Rh3Ag2Sb in P-3m1 by DFT-HSE06 -> lowest optical phonon at the zone centre (negative if imaginary) 81.56 cm⁻¹
CaH4N12P6 in Cmce by DFT-r2SCAN -> rms displacement along one axis at 298 K (Ca) 0.084 Å, rms displacement along one axis at 298 K (P) 0.060 Å, rms displacement along one axis at 298 K (N) 0.078 Å, rms displacement along one axis at 298 K (H) 0.167 Å
AlO6Sr2U in Fm-3m by r²SCAN+U -> mean Bader charge (Sr) 1.63 e, mean Bader charge (Al) 2.59 e, mean Bader charge (U) 2.73 e, mean Bader charge (O) -1.43 e
AgAlO2 in P63/mmc, [11-20]–[0001] shear strain: +1.12% by PBE0 -> calculated smallest direct gap 4.904 eV
MgSe0.8125Te0.1875/AlP0.125Sb0.875 on GaSb(110) by HSE06+SOC -> hole barrier from the first layer into the second -1.709 eV, calculated first layer's gap 2.832 eV, calculated second layer's gap 1.445 eV
CuInMo2O8 in C2/c, holes by HSE06+SOC -> highest power factor over relaxation time (300 K) 11 ×10¹⁰ W/(m K² s), highest power factor over relaxation time (600 K) 16 ×10¹⁰ W/(m K² s), highest power factor over relaxation time (900 K) 18 ×10¹⁰ W/(m K² s)
Nb5Te4 in I4/m by DFT-r2SCAN -> density of states within about 0.2 eV of the Fermi level 0.571 states/eV per atom
YRhPtZn in F-43m by DFT-r2SCAN -> calculated band gap 0.00 eV